Task: estimate the isotropic Eliashberg theory in r2SCAN result for Pd6HgTe2 in I4mm.
Answer: isotropic Eliashberg T_c 0.3 K

Q: What does isotropic Eliashberg theory in r2SCAN give for TiMo₂C₂ in Cmcm, orthorhombic?
A: The isotropic Eliashberg T_c is 18.6 K.